Mg2ZnP2 (P3m1); LAK; volume of the conventional unit cell: 92.40 Å³; number of formula units Z: 1
HfRh$_2$Cu (Fm-3m, cubic); HISS+SOC; volume of the conventional unit cell: 236.2 Å³; number of atoms in the cell: 16
Li$_2$Zn$_2$In$_3$P$_5$ (I-4m2, tetragonal); r²SCAN+rVV10; volume of the conventional unit cell (24 atoms): 490.1 Å³
HfMoN$_2$ (P-3m1, trigonal); DFT (PBEsol); volume of the conventional unit cell: 42.67 Å³; number of formula units Z: 1
MgGeO$_2$(OH)$_2$ (P2$_1$/c, monoclinic); r2SCAN meta-GGA; volume of the conventional unit cell (16 atoms): 123.7 Å³
Nb$_2$ZrN$_3$ (P2/m, monoclinic); DFT (PBE); volume of the conventional unit cell (Z = 2): 136.1 Å³
Sr$_3$Ir (Pnma, orthorhombic); vdW-DF-cx; volume of the conventional unit cell: 538.9 Å³; number of formula units Z: 4
antiperovskite Co3MgC (Pm-3m); OFR2; volume of the conventional unit cell: 52.22 Å³; number of atoms in the cell: 5; volume per atom: 10.44 Å³
RaCu2O4 (Cmmm); r2SCAN meta-GGA; volume of the conventional unit cell (14 atoms): 242.3 Å³
Cs$_2$Pb$_2$Cl$_3$I$_3$ (Pmm2, orthorhombic); DFT (PBE); volume of the conventional unit cell: 451.7 Å³; number of formula units Z: 1
Ti$_2$TaN$_2$ (R-3m, rhombohedral); r2SCAN meta-GGA; volume of the conventional unit cell (hexagonal axes): 174.9 Å³; number of formula units Z: 3
Nb2TiSiC4 (P3m1); PET-OMat-S (machine-learned potential); volume of the conventional unit cell (8 atoms): 105.4 Å³